DFT results

- Zn₂Al₂Se₅ (Cmc2₁): r²SCAN density 4.39 g/cm³, energy relative to competing phases 35 meV/atom, cohesive energy E_c 3.46 eV/atom
- Nb₇Rh₆ (R3̄m): r²SCAN net spin moment 0.0 μB/atom